Calculated properties

Task: estimate the r2SCAN+rVV10 result for ZnAuPS₄ (I4̄).
Answer: unit cell volume 278.2 Å³, number of atoms in the cell 14 and volume per atom 19.87 Å³

Q: What does PBEsol+D3(BJ) give for B₂CS (I4̄2d)?
A: The unit cell volume (16 atoms) is 137.2 Å³.

Q: What does r2SCAN give for Zn(N₃)₂ (C2)?
A: The unit cell volume is 394.5 Å³, the number of atoms in the cell is 28 and the volume per atom is 14.09 Å³.

Q: What does r2SCAN+U give for Bi₂CuTiO₆ (P2₁/c)?
A: The unit cell volume is 244.2 Å³ and the number of formula units Z is 2.

Task: estimate the LDA result for ordered TiS₀.₅Se₁.₅ (P3m1).
Answer: unit cell volume 114.7 Å³ and number of atoms in the cell 6

Task: estimate the PBEsol result for Cs₂MgPbTe₄ (I4̄2m).
Answer: unit cell volume 609.5 Å³ and number of atoms in the cell 16

Task: estimate the r2SCAN+D3(BJ) result for Ag₂Ga₂Se₃Te (P3m1).
Answer: unit cell volume 424.1 Å³, number of formula units Z 2 and volume per atom 26.51 Å³

Task: estimate the HSE06 result for Hf₂MnRh (P4/mmm).
Answer: unit cell volume (4 atoms) 65.44 Å³

Task: estimate the r2SCAN+D3(BJ) result for TiSn2TaSe3S5 (Pm).
Answer: unit cell volume (Z = 1) 275.5 Å³ and volume per atom 22.96 Å³

Task: estimate the PBEsol result for HfVSb (I4/mmm).
Answer: unit cell volume (12 atoms) 224.7 Å³

Task: estimate the r2SCAN+rVV10 result for Ca₂Sb₂Te₂S₃ (P3̄m1).
Answer: unit cell volume (9 atoms) 243.3 Å³

Task: estimate the PET-OMat-S (machine-learned potential) result for CuZnAs (P6₃mc).
Answer: unit cell volume 111.0 Å³ and number of formula units Z 2

Q: What does PBEsol give for Rh₂TaGa (Fm3̄m)?
A: The unit cell volume (Z = 4) is 235.0 Å³.

Task: estimate the GFN1-xTB (tight binding) result for Al₂InGa₉N₁₂ (Cm).
Answer: unit cell volume 631.7 Å³, number of atoms in the cell 48 and volume per atom 13.16 Å³

Task: estimate the PET-OMat-S (machine-learned potential) result for Au₃TaSeS₃ (R3m).
Answer: unit cell volume (hexagonal axes, Z = 3) 671.5 Å³

Task: estimate the r2SCAN+D4 result for Zn2TeCl3 (P21/c).
Answer: unit cell volume (Z = 4) 632.6 Å³ and volume per atom 26.36 Å³